DFT results

DFT-r2SCAN predicts that Y2O2(SeO4) (space group I41/acd) has a square root of the per-axis mean-square displacement (MSD) of Y at 298 K of 0.066 Å, a square root of the per-axis mean-square displacement (MSD) of Se at 298 K of 0.067 Å and a square root of the per-axis mean-square displacement (MSD) of O at 298 K of 0.086 Å. DFT-r2SCAN predicts that Ti3Si (space group P42/n) has a square root of the per-axis mean-square displacement (MSD) of Ti at 298 K of 0.075 Å and a square root of the per-axis mean-square displacement (MSD) of Si at 298 K of 0.070 Å. DFT-r2SCAN predicts that MoZn6 (space group Fm-3m) has a square root of the per-axis mean-square displacement (MSD) of Mo at 298 K of 0.062 Å and a square root of the per-axis mean-square displacement (MSD) of Zn at 298 K of 0.096 Å. DFT-r2SCAN predicts that MgNi3B2 (space group P6422) has a square root of the per-axis mean-square displacement (MSD) of Mg at 298 K of 0.083 Å, a square root of the per-axis mean-square displacement (MSD) of Ni at 298 K of 0.063 Å and a square root of the per-axis mean-square displacement (MSD) of B at 298 K of 0.073 Å. DFT-r2SCAN predicts that KBa3NbO6 (space group R-3c) has a square root of the per-axis mean-square displacement (MSD) of K at 298 K of 0.110 Å, a square root of the per-axis mean-square displacement (MSD) of Ba at 298 K of 0.091 Å, a square root of the per-axis mean-square displacement (MSD) of Nb at 298 K of 0.068 Å and a square root of the per-axis mean-square displacement (MSD) of O at 298 K of 0.095 Å. DFT-r2SCAN predicts that Ruddlesden–Popper Sr3Ti2O7 has a square root of the per-axis mean-square displacement (MSD) of Sr at 298 K of 0.080 Å, a square root of the per-axis mean-square displacement (MSD) of Ti at 298 K of 0.064 Å and a square root of the per-axis mean-square displacement (MSD) of O at 298 K of 0.088 Å. DFT-r2SCAN gives yttrium(III) borohydride (Y(BH4)3) (space group Fm-3c) a square root of the per-axis mean-square displacement (MSD) of Y at 298 K of 0.093 Å, a square root of the per-axis mean-square displacement (MSD) of B at 298 K of 0.132 Å and a square root of the per-axis mean-square displacement (MSD) of H at 298 K of 0.195 Å. DFT-r2SCAN gives beta-aluminium hydride a square root of the per-axis mean-square displacement (MSD) of Al at 298 K of 0.090 Å and a square root of the per-axis mean-square displacement (MSD) of H at 298 K of 0.157 Å. r2SCAN+rVV10 predicts that Y3C (space group Immm) has a square root of the per-axis mean-square displacement (MSD) of Y at 298 K of 0.088 Å and a square root of the per-axis mean-square displacement (MSD) of C at 298 K of 0.092 Å. DFT-r2SCAN gives TlEuMo2O8 (space group P4/nnc) a square root of the per-axis mean-square displacement (MSD) of Tl at 298 K of 0.174 Å, a square root of the per-axis mean-square displacement (MSD) of Eu at 298 K of 0.080 Å, a square root of the per-axis mean-square displacement (MSD) of Mo at 298 K of 0.085 Å and a square root of the per-axis mean-square displacement (MSD) of O at 298 K of 0.115 Å. DFT-r2SCAN gives SrSnB2S6 (space group R-3) a square root of the per-axis mean-square displacement (MSD) of Sr at 298 K of 0.131 Å, a square root of the per-axis mean-square displacement (MSD) of Sn at 298 K of 0.106 Å, a square root of the per-axis mean-square displacement (MSD) of B at 298 K of 0.111 Å and a square root of the per-axis mean-square displacement (MSD) of S at 298 K of 0.138 Å. DFT-r2SCAN predicts that CdBeS2 (space group I-42d) has a square root of the per-axis mean-square displacement (MSD) of Cd at 298 K of 0.108 Å, a square root of the per-axis mean-square displacement (MSD) of Be at 298 K of 0.096 Å and a square root of the per-axis mean-square displacement (MSD) of S at 298 K of 0.088 Å. DFT-r2SCAN gives CrVO4-type thallic phosphate a square root of the per-axis mean-square displacement (MSD) of Tl at 298 K of 0.093 Å, a square root of the per-axis mean-square displacement (MSD) of P at 298 K of 0.078 Å and a square root of the per-axis mean-square displacement (MSD) of O at 298 K of 0.107 Å. DFT-r2SCAN predicts that Sr2LaBiO6 (space group P21/c) has a square root of the per-axis mean-square displacement (MSD) of Sr at 298 K of 0.095 Å, a square root of the per-axis mean-square displacement (MSD) of La at 298 K of 0.075 Å, a square root of the per-axis mean-square displacement (MSD) of Bi at 298 K of 0.060 Å and a square root of the per-axis mean-square displacement (MSD) of O at 298 K of 0.105 Å. DFT-r2SCAN predicts that Cu2BeSiS4 (space group I-42m) has a square root of the per-axis mean-square displacement (MSD) of Cu at 298 K of 0.110 Å, a square root of the per-axis mean-square displacement (MSD) of Be at 298 K of 0.097 Å, a square root of the per-axis mean-square displacement (MSD) of Si at 298 K of 0.078 Å and a square root of the per-axis mean-square displacement (MSD) of S at 298 K of 0.082 Å. DFT-r2SCAN gives BaNdGaO4 (space group P212121) a square root of the per-axis mean-square displacement (MSD) of Ba at 298 K of 0.086 Å, a square root of the per-axis mean-square displacement (MSD) of Nd at 298 K of 0.068 Å, a square root of the per-axis mean-square displacement (MSD) of Ga at 298 K of 0.068 Å and a square root of the per-axis mean-square displacement (MSD) of O at 298 K of 0.094 Å.